Mo3Ta3B4 (No. 38) by r²SCAN -> elastic modulus c44 235 GPa, elastic modulus c55 226 GPa, elastic modulus c66 218 GPa
GaY4AsS2 (No. 10) by r²SCAN -> elastic modulus c44 68.7 GPa, elastic modulus c55 64.7 GPa, elastic modulus c66 46.3 GPa, elastic modulus c15 -12.4 GPa, elastic modulus c25 20.8 GPa, elastic modulus c35 1.2 GPa
epsilon-InSe (P-6m2) by r2SCAN+rVV10 and r2SCAN -> elastic modulus c11 70.7 GPa, elastic modulus c12 24.7 GPa, elastic modulus c13 12.7 GPa, elastic modulus c33 32.3 GPa, elastic modulus c44 9.9 GPa
Sr5B3O9Cl (No. 20) by r²SCAN -> elastic modulus c11 171 GPa, elastic modulus c12 47.6 GPa, elastic modulus c13 59.4 GPa, elastic modulus c22 110 GPa, elastic modulus c23 55.4 GPa, elastic modulus c33 126 GPa